r2SCAN+U shifted to the HSE06 gap run on RbCeSn2Cl8 (C2/m) finished: long-wavelength refractive index = 1.70, electronic part of the relative permittivity (ε_el) = 2.88, refractive index n (λ = 589 nm) = 1.72, optical anisotropy Δn in the long-wavelength limit = 0.048, optical birefringence at 589 nm = 0.054, Abbe no. = 37
r2SCAN+rVV10 shifted to the HSE06 gap run on KCeSiSe4 (P21) finished: long-wavelength refractive index = 2.15, electronic part of the relative permittivity (ε_el) = 4.61, refractive index n (λ = 589 nm) = 2.21, optical anisotropy Δn in the long-wavelength limit = 0.085, optical birefringence at 589 nm = 0.102, Abbe no. = 23
r2SCAN+U shifted to the HSE06 gap run on BaSrCoWO6 (R3m) finished: long-wavelength refractive index = 2.17, electronic part of the relative permittivity (ε_el) = 4.72, refractive index n (λ = 589 nm) = 2.25, Abbe no. = 20, direct absorption onset at α = 1 μm⁻¹ = 3.65 eV, calculated E_onset − E_g = 0.47 eV
r2SCAN+rVV10 shifted to the HSE06 gap run on P4S10 (P-1) finished: long-wavelength refractive index = 2.32, electronic part of the relative permittivity (ε_el) = 5.36, refractive index n (λ = 589 nm) = 2.44, optical anisotropy Δn in the long-wavelength limit = 0.018, optical birefringence at 589 nm = 0.025, Abbe no. = 13